Calculated properties

Calculations on C34H28N4 (space group C2/m) with r2SCAN+rVV10 yield an effective electron mass at 19° to the ab-plane normal of 7.7 m_0, an electron effective mass at 19° from the a axis of 20 m_0 and an electron effective mass m_e* along the b direction of 28 m_0.
With r2SCAN, we obtain for PbAsO2Cl (space group P2_12_12_1) an electron effective mass m_e* along the b direction of 1.1 m_0, an a-axis electron effective mass of 1.8 m_0 and a m_e* along c of 2.5 m_0.
With r2SCAN+rVV10, we obtain for C12H16N2 (space group P2_1/c) an electron effective mass at 5° from the c axis of 8.0 m_0 and an electron effective mass m_e* along the b direction of 12 m_0.
With r2SCAN, we obtain for ZrCuNaSe3 (space group Pnma) an electron effective mass m_e* along the b direction of 0.35 m_0, an a-axis electron effective mass of 3.7 m_0 and a m_e* along c of 9.4 m_0.
With r2SCAN+rVV10, we obtain for In2SrTe2Se2 (space group Cccm) an a-axis electron effective mass of 0.24 m_0, a m_e* along c of 0.82 m_0 and an electron effective mass m_e* along the b direction of 3.0 m_0.
With r2SCAN, we obtain for SrLa2TiN4 (space group Cmcm) an a-axis electron effective mass of 0.46 m_0, an electron effective mass m_e* along the b direction of 0.56 m_0 and a m_e* along c of 0.90 m_0.